We ran r2SCAN on Ca2Cu2Ga in Immm, orthorhombic and found that its reflectance (450 nm) is 58 %, its reflectance (550 nm) is 66 %, its reflectance (633 nm) is 67 % and its reflectance (650 nm) is 68 %. We ran r2SCAN on Ca2Al3Ge in R-3m, rhombohedral and found that its reflectance (450 nm) is 54 %, its reflectance (550 nm) is 59 %, its reflectance (633 nm) is 63 % and its reflectance (650 nm) is 65 %. We ran r2SCAN on LaPt2Sb2 in P4/nmm, tetragonal and found that its reflectance (450 nm) is 47 %, its reflectance (550 nm) is 51 %, its reflectance (633 nm) is 50 % and its reflectance (650 nm) is 50 %. We ran r2SCAN on MoRh5Pt2 in Pbam, orthorhombic and found that its reflectance (450 nm) is 75 %, its reflectance (550 nm) is 76 %, its reflectance (633 nm) is 77 % and its reflectance (650 nm) is 77 %. We ran r2SCAN on Y4As3S in I4/mmm and found that its reflectance (450 nm) is 32 %, its reflectance (550 nm) is 31 %, its reflectance (633 nm) is 28 % and its reflectance (650 nm) is 28 %. We ran r2SCAN on Y2Mg3Cu2 in C2/m, monoclinic and found that its reflectance (450 nm) is 60 %, its reflectance (550 nm) is 59 %, its reflectance (633 nm) is 63 % and its reflectance (650 nm) is 64 %. When VPd3Pt2 in Cmmm, orthorhombic is calculated with r2SCAN, the reflectance (450 nm) is 68 %, the reflectance (550 nm) is 68 %, the reflectance (633 nm) is 68 % and the reflectance (650 nm) is 68 %. When YScCTe in P-6m2, hexagonal is calculated with r2SCAN, the reflectance (450 nm) is 28 %, the reflectance (550 nm) is 41 %, the reflectance (633 nm) is 39 % and the reflectance (650 nm) is 39 %.